First-principles data

HSE06 gives MgAlB4 in P6/mmm ((2+2) SL) an average volume per atom of 8.9 A^3/atom.

evGW0@r2SCAN gives SrCaAuP in F-43m a calculated energy band gap of 1.01 eV.

r²SCAN predicts that Th5Np3S8 in R-3m has a Np-projected spin moment magnitude from a calculation with spin-orbit coupling of 3.46 μ_B and a total spin moment (SOC included) of 12.04 μB per formula unit.

r2SCAN + spin-orbit coupling gives rhombohedral CrCl3 a magnetocrystalline anisotropy constant of -0.011 MJ/m³ and a spin-only saturation magnetization μ₀M_s of 0.39 T. Measurements on it find a saturation magnetisation of 0.39 T (BiI3 type).

r2SCAN with HSE06 band edges gives La on Ca's site in CaAg2O4 in I41/a (in equilibrium with the phases into which the crystal would decompose) (remark: further charges may be stable) a defect formation energy at mid-gap of -0.89 eV.

r2SCAN+rVV10 gives amorphous La61Ti39 oxide (remark: a learned potential made the glass; this method failed its lab check; its conductivities tend to be low) a κ_AF at 100 K of 0.409 W/(m K), a κ_AF at 150 K of 0.555 W/(m K), a κ_AF at 200 K of 0.657 W/(m K), a κ_AF at 250 K of 0.728 W/(m K), a κ_AF at 400 K of 0.839 W/(m K) and a κ_AF at 500 K of 0.873 W/(m K).

r2SCAN shifted to the HSE06 gap predicts that CsNa3Hg4F12 in Im-3 has an energy at which direct absorption first reaches 10 per micrometre of 5.11 eV, an optical absorption coefficient for vertical transitions at a wavelength of 589 nm of 0.00 per μm and an ideal solar cell efficiency for a 0.5 μm thick absorber with direct absorption only of 0.1 %.

r²SCAN predicts that a slab model of the (101) surface of CuInSn (parent-cubic {111} orientation, thickness of about 11 Å, with replacement of the outermost indium by palladium) (remark: doubtful) has a mean density of states in a window of roughly ±0.2 eV centred on E_F of 0.390 states/eV per atom.

r²SCAN gives CaMgCo2Ge2 in P-3m1 a highest spin moment in any atom-centred sphere of 1.25 μ_B.

PBEsol+D3(BJ) gives BaCaZnTe3 in Cmcm (remark: doubtful: it includes the strain energy of another functional's geometry) a heat of formation of -1.23 eV atom⁻¹.

r2SCAN with HSE06 band edges predicts that substitutional nickel on the tin site (NiSn) in Zn2SnSiAs4 in I-4 (optimal growth conditions for forming the defect) (remark: further charges may be stable) has a defect formation energy at mid-gap of 1.40 eV.

a dielectric-dependent hybrid + spin-orbit coupling predicts that BaZr0.75Ti0.25O3/LaScO3 on BaZr0.75Ti0.25O3(001) (remark: this method failed a lab check: barrier for electrons) has a CBM of the second layer relative to the first layer of 1.830 eV.

r2SCANh gives Ag substituting for Mg in MgCdZnO3 in C2/m (1 in 6) a calculated occupied-unoccupied gap of 1.124 eV, a total magnetic moment per cell of 1 μ_B and a largest atomic spin magnetic moment of 0.458 μ_B.

r2SCAN+U gives MgNiO2 in P4/mmm an elastic stiffness C11 of 358 GPa, an elastic stiffness C12 of 105 GPa, an elastic stiffness C13 of 104 GPa, an elastic stiffness C33 of 362 GPa, an elastic stiffness C44 of 121 GPa and an elastic stiffness C66 of 124 GPa.

r²SCAN predicts that Er2Ti2O7 in Fd-3m has an elastic stiffness C11 of 379 GPa, an elastic stiffness C12 of 127 GPa and an elastic stiffness C44 of 107 GPa.

PET-MAD-S 1.6 (machine-learned potential) predicts that Ga3B2NAs4 in R3m has a shear modulus (VRH average) of 69.07 GPa, a VRH Young's modulus of 169.2 GPa, a stiffness matrix element C11 of 188.6 GPa, a stiffness matrix element C12 of 50.62 GPa, a stiffness matrix element C13 of 51.56 GPa and a stiffness matrix element C33 of 244.9 GPa.